r2SCAN run on Mg3ZnSn3 in Cmmm finished: formation enthalpy = -0.02 eV atom⁻¹
CCSD(T) embedded in RPA+ run on diamond-cubic carbon, diffusion of interstitial titanium, net charge 0 finished: Em (3D) = 1.55 eV